Simulation summary

| Crystal | Space group | Method | Remark | Result |
|---|---|---|---|---|
| monoclinic ZnBeSe2 | Cm, #8 | DFT-r2SCAN | signs depend on the cell's orientation | r11^ion 0.16 pm/V; r42^ion -0.11 pm/V; r31^ion -0.08 pm/V; r23^ion -0.33 pm/V; r33^ion 0.04 pm/V; r53^ion -0.19 pm/V |
| tetragonal ZnAlBS4 | I-4, #82 | DFT-r2SCAN | signs depend on the cell's orientation | r41^ion 0.41 pm/V; r63^ion -0.36 pm/V; r51^ion 0.11 pm/V; r13^ion -0.08 pm/V |
| orthorhombic CdZnTeSe | I212121, #24 | r2SCAN and r2SCAN+rVV10 | signs depend on the cell's orientation | r63^ion 0.45 pm/V; r41^ion 0.38 pm/V; r52^ion 0.34 pm/V |
| orthorhombic Li2CdSiS4 | Pmn21, #31 | DFT-r2SCAN | signs depend on the cell's orientation | r33^ion 0.01 pm/V; r51^ion 0.27 pm/V; r23^ion 0.23 pm/V; r13^ion 0.14 pm/V; r42^ion -0.07 pm/V |
| rhombohedral MgHfO3 (magnesium hafnate) | R3c, #161 | DFT-r2SCAN | signs depend on the cell's orientation | r33^ion 5.41 pm/V; r22^ion -1.12 pm/V; r51^ion 0.92 pm/V; r13^ion -0.54 pm/V |
| orthorhombic BaZnGeSe4 | Ama2, #40 | r2SCAN and r2SCAN+rVV10 | signs depend on the cell's orientation | r42^ion 0.89 pm/V; r51^ion -0.93 pm/V; r23^ion 0.03 pm/V; r13^ion -0.06 pm/V; r33^ion 0.18 pm/V |
| rhombohedral MgZn2WO6 | R3, #146 | DFT-r2SCAN | signs depend on the cell's orientation | r33^ion -13.9 pm/V; r51^ion -2.70 pm/V; r13^ion -2.23 pm/V; r41^ion -0.79 pm/V; r22^ion 0.95 pm/V; r11^ion 0.02 pm/V |